We ran r²SCAN on LaIn(PO4)2 (P-3) and found that its bulk over shear modulus is 1.23, its longitudinal sound speed is 4.80 km/s, its transverse sound speed is 3.00 km/s, its mean sound speed is 3.30 km/s, its Debye temperature is 418 K and its minimum lattice thermal conductivity is 1.1 W/(m K).

When the (11-2) facet of SrSi(AsO4)2 (C2/m) (O termination above O) is calculated with r²SCAN, the filled surface states above valence top is 0.31 eV and the tensile surface stress averaged over directions is 1.3 N/m.